DFT results

Formula, Space group, Case, Functional, Remark, ΔE_ads(H2O) at a metal/metalloid cation site [eV], E_ads(CO) − E_ads(H2O) on a metal or metalloid ion [eV]
rhombohedral BiFeO3(11-20) surface, R3c, on: cation, r2SCAN+U, with the H2O split, -1.59, 1.25